Computed values

* Hf2VCN2 [Imm2]: SevenNet-l3i5 (machine-learned potential) (remark: not the ground state) cell volume V 133.4 Å³, number of atoms in the cell 12, volume per atom 11.12 Å³
* Cd2SeTe [P-4m2]: DFT (LDA) cell volume V 121.8 Å³, number of formula units Z 1
* beta-mercury(II) sulfide: PET-OMat-S (machine-learned potential) cell volume V 215.8 Å³, number of atoms in the cell 8
* Ra4GdMn3O12 [R-3m]: r2SCAN+U cell volume V (hexagonal axes) 876.0 Å³, number of formula units Z 3